Calculated properties

With r2SCAN+rVV10, we obtain for Sr2SnAs2 in P4/mbm an absorption of a small sphere in water (400 to 700 nm) of 15 μm²/μm³ and an absorption of a small sphere in water (700 to 1350 nm) of 13 μm²/μm³. Calculations on NiSiTe in Pca2<sub>1</sub>, orthorhombic with r2SCAN meta-GGA yield an absorption of a small sphere in water (400 to 700 nm) of 7.3 μm²/μm³ and an absorption of a small sphere in water (700 to 1350 nm) of 1.9 μm²/μm³.